cubic YB6 (space group Pm-3m, cubic), neutral B vacancy (VB), B-rich conditions
functional: DFT (r2SCAN)
ΔEf: 2.0 eV

hexagonal Ga2NiHf6 (space group P-62m, hexagonal), neutral Ni vacancy (VNi), Ni-rich conditions
functional: DFT (r2SCAN)
ΔEf: 2.0 eV

trigonal InAgAu2Sb (space group P3m1, trigonal), neutral Ag-on-Sb antisite (AgSb), 30-atom supercell, elemental reference states
functional: DFT (r2SCAN)
ΔEf: 0.1 eV

UFe3B2 (space group P6/mmm), neutral U vacancy, 36-atom cell, from the pure elements
functional: DFT (r2SCAN)
remark: doubtful: it includes the strain energy of another functional's geometry
ΔEf: 3.3 eV

monoclinic Cu2Co3 (space group Cm, monoclinic), neutral Co vacancy (VCo) (site 6 of 6), supercell size: 30 atoms, chemical potential limit: Cu-rich
functional: PET-OMat-S (machine-learned potential)
ΔEf: 1.5 eV

tetragonal AlHg2AgS4 (space group I-42m, tetragonal), neutral S vacancy (VS), S-rich conditions
functional: hybrid DFT (HSE06)
ΔEf: 2.1 eV

Ti5Pt4NiGe5 (space group Cm), neutral Ti vacancy (site 3 of 5), 45-atom cell, from the pure elements
functional: r2SCAN+rVV10
ΔEf: 4.6 eV

Ru2Rh3CoAl6 (space group I4/mmm), neutral Rh vacancy (8-fold site), 24-atom cell, from the pure elements
functional: PET-OMat-S (machine-learned potential)
ΔEf: 2.7 eV

rhombohedral GaIn3PSb3 (space group R3m, rhombohedral), neutral Sb vacancy (VSb) (next to 4 In), 32-atom supercell, elemental reference states
functional: PET-MAD-S 1.6 (machine-learned potential)
ΔEf: 2.3 eV

cubic KCsGe2 (space group P23, cubic), neutral K vacancy (VK), K-rich conditions
functional: DFT (r2SCAN)
ΔEf: 1.1 eV

tetragonal CuAgLaGe2 (space group I-4m2, tetragonal), neutral La interstitial (La_i), 25-atom supercell, elemental reference states
functional: hybrid DFT (HSE06)
remark: doubtful: it includes the strain energy of another functional's geometry
ΔEf: 4.3 eV

hexagonal Zn3Ni2Y (space group P6/mmm, hexagonal), neutral Zn-on-Y antisite (ZnY), 36-atom supercell, elemental reference states
functional: DFT (PBEsol)
ΔEf: 2.6 eV

monoclinic AlIn2P2As (space group Cm, monoclinic), neutral Al vacancy (VAl) (next to 1 As and 3 P), 36-atom supercell, elemental reference states
functional: revTPSS
remark: doubtful: it includes the strain energy of another functional's geometry
ΔEf: 3.4 eV

Hf4S5Se2Te (space group Cm), neutral Hf vacancy (next to 3 S, 1 Se and 2 Te), 24-atom cell, from the pure elements
functional: DFT (LDA)
remark: doubtful: it includes the strain energy of another functional's geometry
ΔEf: 5.0 eV

orthorhombic InGeI3 (space group Cmcm, orthorhombic), neutral In vacancy (VIn), 30-atom supercell, elemental reference states
functional: DFT (r2SCAN)
ΔEf: 1.2 eV

tetragonal Al2Mn2LaC (space group P4/mmm, tetragonal), neutral Al interstitial (Al_i), 24-atom supercell, elemental reference states
functional: DFT (r2SCAN)
remark: doubtful: the cell may not be fully relaxed
ΔEf: 2.9 eV